| Crystal | Space group | Functional | Remark | Result |
|---|---|---|---|---|
| CeCuInS3 | Cmcm | DFT-r2SCAN | - | me* (DOS) 18 m₀; electron effective density of states (Nc) at 300 K 2e+21 cm⁻³; CB1–CB2 separation 0.00 eV; hole effective mass 0.93 m₀; density of states effective mass of holes 0.96 m₀; effective DOS Nv (T = 300 K) 2.3e+19 cm⁻³ |
| CeIr2B2 | Fddd | DFT-r2SCAN | metallic, and in good metals electrons carry most of the heat | bulk modulus divided by modulus of rigidity 3.38; longitudinal sound velocity 4.74 km s⁻¹; transverse sound velocity 2.18 km s⁻¹; vm 2.46 km s⁻¹; characteristic Debye temperature Θ 297 K; amorphous limit of the lattice thermal conductivity 0.83 W/m-K |
| Cu2CrSe4 | P-42m | r²SCAN+rVV10 shifted to the HSE06 gap | - | n∞ 3.19; ion-clamped dielectric constant 10.2; refractive index at a wavelength of 589 nm 3.65; birefringence Δn at long wavelengths 0.213; birefringence at a wavelength of 589 nm 1.735; absorption threshold for vertical transitions at α = 1 μm⁻¹ 1.44 eV |
| Ti5Al2C3 MAX phase | - | DFT-r2SCAN | - | percent change in lattice parameter a per 1% change in volume 0.31; percentage change in lattice constant c for a volume change of 1% 0.38 |